Calculated properties

When Nb3Ru2Mo in Amm2 is calculated with DFT (PBEsol), the compression modulus is 236 GPa.

When SrO in Pm-3m is calculated with DFT (r2SCAN), the compression modulus is 102 GPa. Experiment gives SrO (rocksalt, Fm-3m) a bulk modulus of 88 GPa (adiabatic).

When In2AlN2As in P3m1 is calculated with PET-OMat-S (machine-learned potential), the compression modulus is 87 GPa.

When SnBi4S7 in P-3m1 is calculated with rVV10, the compression modulus is 40 GPa.